[G0W0 with the Bethe-Salpeter equation (from r²SCAN)] GaSI in Pca21, no. 29: calculated optical gap by G0W0 and the Bethe-Salpeter equation = 3.49 eV, energy of the lowest direct exciton by G0W0 and the Bethe-Salpeter equation = 3.49 eV, calculated binding energy of the exciton that the optical gap counts = 0.31 eV
[G0W0 with the Bethe-Salpeter equation (from r²SCAN)] SrBi2O4 in C2/m (remark: estimated for the indirect exciton, with the direct one at 3.94 eV): calculated optical gap by G0W0 and the Bethe-Salpeter equation = 3.83 eV